Q: What does r²SCAN give for Sr<sub>2</sub>CuInO<sub>3</sub>Te (space group No. 129)?
A: The conventional cell volume is 288.0 Å³ and the number of atoms in the cell is 16.

Q: What does r²SCAN give for Zr<sub>6</sub>Sn<sub>2</sub>O (space group No. 164)?
A: The unit cell volume (9 atoms) is 180.1 Å³.

Task: estimate the PBE+U result for EuPtAl<sub>9</sub> (space group No. 194).
Answer: volume of the unit cell 416.5 Å³ and number of atoms in the cell 22

Q: What does MACE-MPA-0 (machine-learned potential) give for PdAu (space group Imma)?
A: The cell volume V (Z = 8) is 267.1 Å³.

Q: What does r2SCAN+rVV10 give for Ga<sub>3</sub>SbBr<sub>6</sub> (space group No. 4)?
A: The unit cell volume (20 atoms) is 651.2 Å³.

Task: estimate the PBE result for TiMo<sub>2</sub> (space group No. 139).
Answer: unit cell volume (Z = 2) 94.95 Å³

Task: estimate the MACE-MPA-0 (machine-learned potential) result for FeAuSb<sub>4</sub> (space group No. 14).
Answer: volume of the unit cell (12 atoms) 274.7 Å³

Task: estimate the PET-OMat-S (machine-learned potential) result for ScInMnSe<sub>3</sub> (space group No. 63) (remark: not the ground state).
Answer: unit cell volume (24 atoms) 609.4 Å³ and volume per atom 25.39 Å³